First-principles data

Sr₆In₅Ga (Cmmm) | r²SCAN | 4p orbital population per Ga atom (occupied states): 2.7 | occupied Ga 4p band center relative to the Fermi level: -1.12 eV